Fr5Zr2Br2F11 (space group I4/mmm) by r2SCAN meta-GGA => volume of the conventional unit cell (40 atoms) 1122 Å³, volume per atom 28.05 Å³
Na6H4IBr (space group C2/m) by r2SCAN meta-GGA => volume of the conventional unit cell 478.9 Å³, number of formula units Z 2
InAsO4 (indium arsenate) (space group I41/amd) by DFT (PBEsol) => volume of the conventional unit cell 292.0 Å³, number of atoms in the cell 24, volume per atom 12.17 Å³
GeC (space group P-6m2) by PET-MAD-S 1.6 (machine-learned potential) => volume of the conventional unit cell 22.06 Å³, number of formula units Z 1, volume per atom 11.03 Å³
Sc5RuAl4 (space group P4/mmm) by DFT (PBEsol) => volume of the conventional unit cell (10 atoms) 181.5 Å³, volume per atom 18.15 Å³
SnGeS4 (space group P-3m1) by vdW-DF-cx => volume of the conventional unit cell 125.8 Å³, number of atoms in the cell 6, volume per atom 20.97 Å³
GaS (space group Pnnm) by PBEsol+D3(BJ) (remark: doubtful: it relaxed to a cell whose proportions differ from the given one's by over 8%) => volume of the conventional unit cell (Z = 4) 148.1 Å³, volume per atom 18.51 Å³
RhHf (space group Pm-3m) by TM => volume of the conventional unit cell 33.91 Å³, number of atoms in the cell 2
Zn2BiSbN4 (space group I-4m2) by MACE-MPA-0 (machine-learned potential) (remark: doubtful: it relaxed to a cell whose proportions differ from the given one's by over 8%) => volume of the conventional unit cell 209.2 Å³, number of atoms in the cell 16
rock-salt vanadium carbide by r2SCAN meta-GGA => volume of the conventional unit cell 71.40 Å³, number of atoms in the cell 8
NbRhCu2Ni2 (space group Imm2) by PET-OMat-S (machine-learned potential) => volume of the conventional unit cell (12 atoms) 151.7 Å³
Ba4Si3O10 (space group I4/mmm) by MACE-MPA-0 (machine-learned potential) => volume of the conventional unit cell (34 atoms) 427.5 Å³
PbFI (space group P4/nmm) by PET-MAD-S 1.6 (machine-learned potential) => volume of the conventional unit cell 163.1 Å³, number of atoms in the cell 6
Ta2VC3 (space group Immm) by PET-OMat-S (machine-learned potential) => volume of the conventional unit cell (12 atoms) 127.3 Å³
Fe3O2(O2)3 (space group R-3m) by r2SCAN meta-GGA => volume of the conventional unit cell (hexagonal axes, 33 atoms) 349.1 Å³
RbNa2BiBr6 (space group R3) by r2SCAN meta-GGA => volume of the conventional unit cell (hexagonal axes) 1043 Å³, number of formula units Z 3, volume per atom 34.76 Å³
LuAl2GaO6 (space group Cm) by MACE-MPA-0+D3(BJ) (machine-learned potential) => volume of the conventional unit cell (Z = 2) 224.0 Å³
ZrSi5C6 (space group R3) by PET-OMAD-S (machine-learned potential) => volume of the conventional unit cell (hexagonal axes, Z = 3) 402.9 Å³
monoclinic InSe (space group C2/m) by rev-vdW-DF2 => volume of the conventional unit cell (Z = 4) 214.9 Å³
TaWC (space group P3m1) by DFT (PBEsol) => volume of the conventional unit cell (Z = 1) 38.76 Å³
Bi2IrVTe6 (space group Pc) by r²SCAN+rVV10 => volume of the conventional unit cell (20 atoms) 577.4 Å³
Zr3Si2 (space group P4/mbm) by r2SCAN meta-GGA => volume of the conventional unit cell (10 atoms) 187.2 Å³
Sr3V2O8 (strontium orthovanadate) (space group R-3c) by r2SCAN meta-GGA => volume of the conventional unit cell (hexagonal axes, 78 atoms) 1099 Å³, volume per atom 14.09 Å³
skutterudite EuOs4Sb12 by HSEsol => volume of the conventional unit cell 790.5 Å³, number of formula units Z 2
Pr2MgO4 (space group I4/mmm) by r2SCAN meta-GGA => volume of the conventional unit cell 200.6 Å³, number of atoms in the cell 14
SrBi2Se6 (space group P-31m) by DFT (PBEsol) => volume of the conventional unit cell 277.2 Å³, number of atoms in the cell 9, volume per atom 30.80 Å³
Mg5ZnCdSe7 (space group Imm2) by PET-OMat-S (machine-learned potential) => volume of the conventional unit cell (28 atoms) 592.3 Å³
W2NbC3 (space group P-6m2) by DFT (PBEsol) => volume of the conventional unit cell 63.60 Å³, number of formula units Z 1
BaSrCaWO6 (space group I-4) by MACE-MPA-0 (machine-learned potential) => volume of the conventional unit cell 298.7 Å³, number of formula units Z 2
CoPt4Cd (space group P4/mmm) by r2SCAN meta-GGA => volume of the conventional unit cell (6 atoms) 90.85 Å³
Cu4Hg2Si2Te3S5 (space group Pm) by r2SCAN meta-GGA => volume of the conventional unit cell 358.4 Å³, number of formula units Z 1
Ba2ZrPbO6 (space group P4/mmm) by r2SCAN meta-GGA => volume of the conventional unit cell 152.8 Å³, number of formula units Z 1